First-principles data

DFT (r2SCAN) gives NaNbTe2 (#160) a calculated minimum vertical gap between the valence and conduction bands of 0.96 eV.
hybrid DFT (HSE06) gives Si3As2P (#10) a calculated minimum vertical gap between the valence and conduction bands of 2.04 eV.